With PBE, we obtain for NbSiC<sub>2</sub> (space group P3m1) a unit cell volume (12 atoms) of 148.6 Å³ and a volume per atom of 12.39 Å³.

Calculations on B2 YIr (space group Pm-3m) with BLYP yield a conventional cell volume (2 atoms) of 42.00 Å³ and a volume per atom of 21.00 Å³.

Calculations on RbAuI<sub>3</sub> (space group C2/m) with r2SCAN yield a unit cell volume (20 atoms) of 843.2 Å³.

With PET-MAD-S 1.6 (machine-learned potential), we obtain for L12 AgPt<sub>3</sub> a cell volume V of 62.68 Å³ and a number of atoms in the cell of 4.

With vdW-DF3-opt1, we obtain for CuHg<sub>2</sub>GaTe<sub>3</sub>S (space group Cm) a unit cell volume of 456.2 Å³ and a number of formula units Z of 2.

With PBEsol, we obtain for TiSi2O6 (space group C222) a unit-cell volume (Z = 2) of 282.4 Å³ and a volume per atom of 15.69 Å³.

With r2SCAN, we obtain for FePd<sub>2</sub>Cu (space group P4/mmm) a cell volume V of 54.12 Å³ and a number of formula units Z of 1.

With PBEsol, we obtain for WC-type molybdenum phosphide a unit cell volume (2 atoms) of 28.21 Å³.

With r2SCAN+rVV10, we obtain for La<sub>3</sub>GeS<sub>2</sub> (space group Immm) a unit cell volume of 325.9 Å³ and a number of atoms in the cell of 12.

Calculations on Ca<sub>3</sub>Th<sub>2</sub>PuAs<sub>6</sub> (space group C2/m) with r2SCAN+rVV10 yield a volume of the conventional unit cell (24 atoms) of 642.2 Å³.

Calculations on CaY<sub>2</sub>Au<sub>3</sub> (space group P4/mmm) with r2SCAN yield a unit cell volume (6 atoms) of 139.8 Å³.

With PBEsol, we obtain for CaGaSi (space group P-6m2) a unit cell volume of 62.46 Å³, a number of formula units Z of 1 and a volume per atom of 20.82 Å³.

With PBEsol, we obtain for BeCu<sub>2</sub>SnTe<sub>4</sub> (space group I-4) a unit cell volume of 422.6 Å³ and a number of atoms in the cell of 16.

Calculations on NaPdVF<sub>6</sub> (space group P31c) with PBE+U yield a volume of the unit cell of 239.9 Å³ and a number of formula units Z of 2.

With HSE06, we obtain for Pt<sub>2</sub>Ni<sub>3</sub>Cu (space group P4/mmm) (remark: doubtful) a volume of the unit cell (Z = 1) of 78.30 Å³.

With r2SCAN, we obtain for K3NaSe2 (space group P-4m2) a unit cell volume of 210.1 Å³ and a number of atoms in the cell of 6.

With r2SCAN, we obtain for rock salt vanadium monoxide (space group Fm-3m) (remark: not the ground state; doubtful) a unit cell volume of 72.54 Å³ and a number of atoms in the cell of 8.

Calculations on hexagonal tungsten disulfide with rVV10 yield a unit cell volume of 111.8 Å³ and a number of formula units Z of 2.

With r2SCAN, we obtain for BaWCu<sub>2</sub> (space group P-3m1) a unit cell volume of 1907 Å³ and a number of atoms in the cell of 80.

With r2SCAN, we obtain for lithium fluoride (space group P6<sub>3</sub>/mmc) a cell volume of 31.92 Å³, a number of atoms in the cell of 4 and a volume per atom of 7.980 Å³.

With PBE, we obtain for Al<sub>4</sub>ZrC<sub>4</sub> (space group P-3m1) a unit cell volume (Z = 2) of 215.0 Å³ and a volume per atom of 11.94 Å³.

Calculations on Ta<sub>2</sub>WC (space group P6<sub>3</sub>/mmc) with PBE yield a volume of the conventional unit cell of 117.3 Å³ and a number of formula units Z of 2.

With rigid-ion Morse (force field), we obtain for GeSiO<sub>4</sub> (space group F-43m) a unit cell volume of 452.7 Å³ and a number of formula units Z of 4.

With MS-B86bl, we obtain for CaPbZr2O6 (space group Imm2) a unit cell volume of 278.1 Å³ and a number of atoms in the cell of 20.

Calculations on aluminum nitride (space group F-43m) with r2SCAN+D4 yield a unit cell volume of 82.63 Å³ and a number of atoms in the cell of 8.

Calculations on Hf<sub>2</sub>ZrTiO<sub>8</sub> (space group Cmmm) with MACE-MPA-0 (machine-learned potential) yield a unit-cell volume of 296.5 Å³ and a number of formula units Z of 2.

Calculations on Y2Ni8SnGe (space group Immm) with HSEsol yield a unit cell volume of 335.1 Å³ and a number of formula units Z of 2.

With PBEsol, we obtain for zinc tin antimonide (space group I-42d) a unit cell volume (Z = 4) of 497.2 Å³.

Calculations on KNd<sub>2</sub>Co<sub>2</sub>Si<sub>2</sub> (space group P4/nmm) with r2SCAN+rVV10 yield a conventional cell volume (14 atoms) of 355.2 Å³ and a volume per atom of 25.37 Å³.

Calculations on Co<sub>2</sub>Hf<sub>3</sub>Ge<sub>4</sub> (space group C2/m) with PET-OMat-S (machine-learned potential) yield a unit cell volume (Z = 2) of 292.6 Å³.

With HSE06, we obtain for SrMgCu<sub>2</sub>Ga<sub>2</sub> (space group P-3m1) a conventional cell volume of 120.3 Å³, a number of formula units Z of 1 and a volume per atom of 20.04 Å³.

With SevenNet-l3i5 (machine-learned potential), we obtain for Cu<sub>3</sub>Pt<sub>3</sub>NiSn (space group Amm2) a volume of the unit cell of 231.3 Å³ and a number of formula units Z of 2.